Calculated properties

HSE06 with spin–orbit coupling run on ordered Mg0.5Zn0.5Se in R3m, #160, n-type carriers finished: highest power factor over relaxation time (300 K) = 1.7 ×10¹⁰ W/(m K² s), highest power factor over relaxation time (600 K) = 4.5 ×10¹⁰ W/(m K² s), highest power factor over relaxation time (900 K) = 8.1 ×10¹⁰ W/(m K² s)
LDA run on Cu2 Mn1 Pt1 in P4/mmm, #123, pressurized to 2.5 GPa finished: density of states within about 0.2 eV of the Fermi level = 0.464 states/eV per atom, mean Fermi velocity = 4.197 10⁵ m/s, spin polarisation near the Fermi level = -32.03 %, largest spin moment on one atom = 3.685 μB, magnetocrystalline anisotropy (positive for an easy axis) = -0.304 meV/atom, magnetocrystalline anisotropy per volume (positive for an easy axis) = -3.964 MJ/m³
PBEsol run on Hf1 Nb1 Si1 in Ima2, #46 finished: lowest optical phonon at the zone centre (negative if imaginary) = 121.4 cm⁻¹, electron-phonon coupling constant λ = 0.372, electrons' mean free path at 300 K = 5.343 nm
r2SCAN run on Ca1 In9 Sc2 in P4/mmm, #123 finished: elastic constant (C11) = 86.4 GPa, elastic constant (C12) = 41.6 GPa, elastic constant (C13) = 38.1 GPa, elastic constant (C33) = 84.5 GPa, elastic constant (C44) = 25.8 GPa, elastic constant (C66) = 26.8 GPa
r2SCAN run on TaW in Cm finished: elastic constant (C11) = 371 GPa, elastic constant (C12) = 180 GPa, elastic constant (C13) = 201 GPa, elastic constant (C22) = 396 GPa, elastic constant (C23) = 193 GPa, elastic constant (C33) = 374 GPa
DD-RSH-CAM run on skippenite (Bi2TeSe2) in R-3m, #166, Vac_{Te} finished: transition level above valence band (+2/0) = 0.79 eV, transition level below conduction band (+2/0) = 0.29 eV
r2SCAN+rVV10 run on ordered Ba0.5Sr0.5S in R-3m, #166 finished: mean phonon frequency (Ba) = 93 cm-1, mean phonon frequency (Sr) = 117 cm-1, mean phonon frequency (S) = 190 cm-1
r2SCAN+rVV10 shifted to the HSE06 gap run on C17H10Br2O4S in P-1, #2 finished: refractive index at long wavelengths = 1.88, electronic permittivity = 3.53, refractive index at 589 nm = 1.96, birefringence at long wavelengths = 0.289, birefringence at 589 nm = 0.362, Abbe number = 14
PBEsol run on Ca1 F6 Li1 Sc1 in P-6, #174 (remark: without LO-TO splitting) finished: highest zone-center phonon frequency = 454 cm-1
r2SCAN+DMFT at 600 K with a fixed double counting run on Mn6 Sc2 W1 in I4_1/amd, #141, double counting: fixed, bands: r2scan, kelvin: 600 finished: magnetic ions' share of the states at the poorer edge of the gap by DMFT, taken as 0 if there is no gap or a wide band sets it = 0.00 %
r2SCAN+rVV10 run on Hf0.54Al0.23Sr0.23O0.66N0.66 glass (remark: a learned potential made the glass) finished: harmonic heat capacity (500 K) = 0.361 J/(g K), harmonic heat capacity (600 K) = 0.374 J/(g K)
HSE06 run on Al4 Ga2 N5 P1 in P3m1, #156, +2.25% (11-20) biaxial strain finished: volume = 12.4 Å³/atom
HSE06 run on Ba3 S5 V1 in Pnma, #62 finished: theoretical band gap = 1.93 eV
r2SCAN with HSE06 band edges run on ordered AgSn0.5Ge0.5S2 in Pmn2_1, #31, Ag_{Sn} finished: zero phonon line (hole capture at charge -3) = 1.59 eV, relaxation energy (hole capture at charge -3) = 0.39 eV, mean phonon energy (hole capture at charge -3) = 25 meV, lower bound on the Huang Rhys factor (hole capture at charge -3) = 16.0, classical barrier to nonradiative capture (hole capture at charge -3) = 0.91 eV, emission peak if radiative (hole capture at charge -3) = 1.20 eV
r2SCAN+rVV10, averaged at 300 K run on GaAlAs2O8 in P-31m finished: mean hole mass = 3.97 mₑ
r2SCAN run on Al5 Mn1 Ni1 Zr1 in I4mm, #107 finished: plasma frequency = 3.31 eV, rms Fermi velocity = 3.25 ×10⁵ m/s, resistivity times mean free path = 18.9 ×10⁻¹⁶ Ω m², lowest plasma frequency = 2.50 eV, highest plasma frequency = 3.65 eV, resistivity times mean free path along best axis = 18.1 ×10⁻¹⁶ Ω m²